First-principles data

At the HSE06 level, Ta on In's site in bixbyite In2O3 [Ia-3] (site 24d at 0.28 0 0.25) (remark: further charges may be stable) shows a transition level above valence band (+2/+1) of 2.50 eV, a transition level below conduction band (+2/+1) of 0.10 eV, a transition level above valence band (+1/0) of 2.57 eV and a transition level below conduction band (+1/0) of 0.03 eV. At the r2SCAN with HSE06 band edges level, Zn vacancy in MgCd2ZnO4 [Imma] shows a transition level above valence band (-1/-2) of 0.49 eV and a transition level below conduction band (-1/-2) of 1.44 eV. At the HSE06 level, interstitial Al in InAl3P4 [P-43m] (remark: further charges may be stable) shows a transition level above valence band (+3/+2) of 1.24 eV, a transition level below conduction band (+3/+2) of 1.16 eV, a transition level above valence band (+2/+1) of 1.72 eV, a transition level below conduction band (+2/+1) of 0.69 eV, a transition level above valence band (+1/0) of 2.33 eV and a transition level below conduction band (+1/0) of 0.08 eV. At the r2SCAN+rVV10 with HSE06 band edges level, a Cu-site vacancy in Cu2In2Te3S [C2, #5] shows a transition level above valence band (0/-1) of 0.03 eV and a transition level below conduction band (0/-1) of 0.96 eV. At the r2SCAN with HSE06 band edges level, P on S's site in SnS2 [Fd-3m] (remark: further charges may be stable) shows a transition level above valence band (+3/0) of 1.07 eV, a transition level below conduction band (+3/0) of 1.00 eV, a transition level above valence band (0/-1) of 1.22 eV and a transition level below conduction band (0/-1) of 0.86 eV. According to r2SCAN with HSE06 band edges, a P-on-Ga antisite defect in wurtzite GaP has a transition level above valence band (+2/+1) of 0.85 eV, a transition level below conduction band (+2/+1) of 1.31 eV, a transition level above valence band (+1/0) of 0.97 eV, a transition level below conduction band (+1/0) of 1.19 eV, a transition level above valence band (0/-1) of 1.80 eV and a transition level below conduction band (0/-1) of 0.36 eV. According to DD-RSH-CAM, Li on Ca's site in Ca2Al2O5 [Fmmm] (remark: further charges may be stable) has a transition level above valence band (0/-1) of 1.74 eV and a transition level below conduction band (0/-1) of 5.22 eV. According to r2SCAN with HSE06 band edges, Ni substituting for Be in barylite-1O (BaBe2Si2O7) has a transition level above valence band (-1/-2) of 5.92 eV, a transition level below conduction band (-1/-2) of 1.71 eV, a transition level above valence band (-2/-4) of 7.50 eV and a transition level below conduction band (-2/-4) of 0.13 eV.